Calculated properties

| formula | space group | case | functional | Os isomer shift relative to a ¹⁸⁹Ir source [mm/s] |
|---|---|---|---|---|
| Cs₃N₃Os | P6₃/m | Mössbauer signal from 189Os nuclei | r2SCAN+rVV10 | -4.00 |
| Br₄Cl₂OsTl₂ | C2/m | Mössbauer signal from 189Os nuclei | r2SCAN+rVV10 | 0.97 |